Calculated properties

Ba2NiRuO6 [R-3m]; r²SCAN+U; net magnetic moment 0.40 μB/atom
Co2SrSi2 [Fddd]; DFT (r2SCAN); net magnetic moment 0.00 μB/atom